Simulation summary

## TlAuS (#63)
vdW-DF3-opt2 results
magnetic moment per atom: 0.00 Bohr magnetons per atom

## Ba₂Au (#166)
r2SCAN results
magnetic moment per atom: 0.00 Bohr magnetons per atom

## La₂NH₃ (#164)
r2SCANh results
magnetic moment per atom: 0.00 Bohr magnetons per atom

## titanium(II) hydride (TiH₂) (#186)
PBE results
magnetic moment per atom: 0.00 Bohr magnetons per atom

## NaMg₂Au (#225)
r2SCAN results
magnetic moment per atom: 0.00 Bohr magnetons per atom

## PrCoSb₂ (#129)
r2SCAN results
remark: 4f moments left out
magnetic moment per atom: 0.00 Bohr magnetons per atom

## Ca₃SiI₂ (#164)
r2SCAN+rVV10 results
magnetic moment per atom: 0.04 Bohr magnetons per atom

## CsMnFeSb₂ (#65)
r2SCAN results
magnetic moment per atom: 0.00 Bohr magnetons per atom